Compound; Space group; Case; Functional; E_onset (α = 10 μm⁻¹) [eV]; Reflectance R at λ = 589 nm [%]; Refractive index at a wavelength of 589 nm; Imaginary part of the refractive index at 589 nm; Refractive index at a wavelength of 193 nm; Imaginary part of the refractive index at 193 nm
orthorhombic HfTeF2; Pmmn, No. 59; -; SCAN+rVV10; 2.249; 34.49; 3.827; 0.261; 1.701; 1.487
tetragonal yttrium niobate; I41/a, No. 88; (001)-plane biaxial strain: +2%; r²SCAN; 4.638; 14.45; 2.226; 0.000; 2.503; 0.831
tetragonal InTe; I4/mcm; +2.4% uniaxial strain along [001]; SCAN; 1.810; 43.21; 4.674; 0.853; 0.987; 2.135
tetragonal PbGeAs2; I-42d, No. 122; -; r²SCAN; 1.057; 56.23; 4.100; 3.385; 0.934; 2.210